First-principles data

| Crystal | Space group | Method | Result |
|---|---|---|---|
| Ge₂PbSi₂Sn | P1 | PET-MAD-S 1.6 (machine-learned potential) | cell volume (6 atoms) 157.5 Å³ |
| CdSSnTe | Pmm2 | HSE06 hybrid DFT | unit cell volume (4 atoms) 113.9 Å³; volume per atom 28.47 Å³ |
| GeSi | Pmma | MACE-MPA-0 (machine-learned potential) | conventional cell volume (4 atoms) 86.76 Å³; volume per atom 21.69 Å³ |
| AlB2-type chromium diboride | P6/mmm | CHGNet 0.3.0 (machine-learned potential) | conventional cell volume 22.39 Å³; number of atoms in the cell 3 |
| AlCu₂O₄Sc | P3̄m1 | r2SCAN meta-GGA | unit cell volume 90.45 Å³; number of formula units Z 1 |
| MoTi | C2/m | PET-OMat-S (machine-learned potential) | unit cell volume 194.0 Å³; number of atoms in the cell 12 |
| Na₅PbSb | Cm | r2SCAN meta-GGA | conventional cell volume 384.3 Å³; number of atoms in the cell 14; volume per atom 27.45 Å³ |
| CN₂NbTi₂ | P3̄m1 | PET-MAD-S 1.6 (machine-learned potential) | volume of the unit cell (6 atoms) 61.04 Å³ |